Calculated properties

* Pd4Ru3CoSi4 in I-42m, No. 121: hybrid DFT (HSE06) (remark: doubtful: the cell and its end members may not have kept one structure) enthalpy of mixing ΔH_mix from the P4/nmm end members CoPdSi and RuPdSi -55.76 meV/atom